Calculations on Ir4Co [R-3m] with PBEsol+DMFT yield a γ_el of 23.420 mJ/(mol K²).
Calculations on Mo2BC [Cmcm, orthorhombic] with r2SCAN with the coupling to phonons yield a r2SCAN Sommerfeld coefficient of 6.67 mJ/(mol K²). In experiments on Mo2BC (Cmcm), the Sommerfeld coefficient is 8.48 mJ/(mol K²) (complex orthorhombic, nominal composition).
With r²SCAN, we obtain for alpha-Ca a 50 K vibrational entropy of 5.6 J/(mol K), a 100 K vibrational entropy of 16.6 J/(mol K), a 200 K vibrational entropy of 31.9 J/(mol K), a 298 K vibrational entropy of 41.4 J/(mol K), a 600 K vibrational entropy of 58.6 J/(mol K) and a 1000 K vibrational entropy of 71.3 J/(mol K). Experiment gives it a standard entropy of 41.42 J/(mol K) (α, 298.15 K).
Calculations on ZrTiPd2Cu2In2 [P-4m2] with PBEsol+DMFT yield a γ_el of 8.880 mJ/(mol K²).
With r2SCAN+rVV10, we obtain for Ag2CdSnSe4 [Pm, monoclinic] an energy above the convex hull of 65 meV per atom, a cohesive energy (E_coh) of 3.07 eV per atom, a DOS at E_F of 0.05 per eV per atom, a bare Sommerfeld coefficient of 0.88 mJ/(mol K²), a density of 5.72 g cm⁻³ and an energy of formation including the spin-orbit interaction of -0.328 eV per atom. In experiments on Ag2CdSnSe4 (orthorhombic, Cmc21), the density is 5.821 g/cm³ (X-ray density) and the formation enthalpy is -300.8 kJ/mol, or -0.3897 eV/atom (298 K, EMF).
Calculations on KTeOF3 [P42/n, tetragonal] with r²SCAN yield a 50 K vibrational entropy of 24.0 J/(mol K), a 100 K vibrational entropy of 63.0 J/(mol K), a 200 K vibrational entropy of 127.8 J/(mol K), a 298 K vibrational entropy of 175.8 J/(mol K), a 600 K vibrational entropy of 271.8 J/(mol K) and a 1000 K vibrational entropy of 345.6 J/(mol K).
With r²SCAN, we obtain for TiVGaC [P-3m1, trigonal] an energy above the convex hull of 9 meV per atom, a cohesive energy (E_coh) of 5.66 eV per atom, a DOS at E_F of 0.34 per eV per atom, a bare Sommerfeld coefficient of 3.20 mJ/(mol K²) and a density of 5.92 g cm⁻³.
With r²SCAN, we obtain for Sc4Ir7Sn6 [Im-3m] an energy above the convex hull of 60 meV per atom, a cohesive energy (E_coh) of 5.72 eV per atom, a DOS at E_F of 0.38 per eV per atom, a bare Sommerfeld coefficient of 15.1 mJ/(mol K²), a density of 11.92 g cm⁻³ and an energy of formation including the spin-orbit interaction of -0.667 eV per atom.